Simulation summary

Within r²SCAN shifted to the HSE06 gap+SOC, BiOS2Sb (P4/nmm) is found to have an onset of direct absorption at 10 per μm of 0.75 eV, a direct absorption at 589 nm of 59 per μm and an efficiency of an ideal solar cell 0.5 μm thick by direct absorption of 7.3 %.